First-principles data

Pb2TiO3(CO3) (space group R-3) by DFT (r2SCAN) → cell volume V (hexagonal axes) 916.8 Å³, number of formula units Z 6
RuIrO4 (space group #65) by DFT (r2SCAN) → cell volume 127.1 Å³, number of formula units Z 2, volume per atom 10.59 Å³
ReGe2 (space group #139) by DFT (PBE) → unit cell volume (Z = 2) 92.14 Å³, volume per atom 15.36 Å³
BaSrI2Cl2 (space group #160) by hybrid DFT (HSE06) → conventional cell volume (hexagonal axes) 699.3 Å³, number of formula units Z 3
Ti4AgN2 (space group #63) by DFT (r2SCAN) → cell volume 357.6 Å³, number of atoms in the cell 28
Al4PAsSb2 (space group #8) by DFT (r2SCAN) → cell volume (16 atoms) 404.9 Å³
CdCr2S4 thiospinel by DFT (PBEsol) → conventional cell volume (Z = 8) 1046 Å³, volume per atom 18.67 Å³
InGa2Ge3 (space group #164) by DFT (r2SCAN) → unit cell volume 1621 Å³, number of formula units Z 12
Na3Tl3HgBr8 (space group #166) by r2SCAN+rVV10 → cell volume (hexagonal axes) 1433 Å³, number of formula units Z 3
PdInCl7 (space group #21) by r2SCAN+rVV10 → cell volume 1022 Å³, number of atoms in the cell 36, volume per atom 28.39 Å³
Cd2HgS2Te (space group #8) by PET-MAD-S 1.6 (machine-learned potential) → cell volume 342.7 Å³, number of formula units Z 2
MgZn2In4Al3SnSbN12 (space group #1) by DFT (r2SCAN) → unit cell volume 316.1 Å³, number of formula units Z 1, volume per atom 13.17 Å³